DFT results

AuCaSb (space group F-43m)
functional: WC
unit-cell volume: 301.7 Å³
number of formula units Z: 4

Ca6Al2O (space group Fm-3m)
functional: vdW-DF3-opt1
unit-cell volume: 923.2 Å³
number of formula units Z: 4

EuPt2Al2 (space group Fmmm)
functional: DFT-r2SCAN
unit-cell volume: 388.8 Å³
number of formula units Z: 4

cubic perovskite strontium ferrate(IV)
functional: r2SCAN+U
unit-cell volume: 57.05 Å³
number of atoms in the cell: 5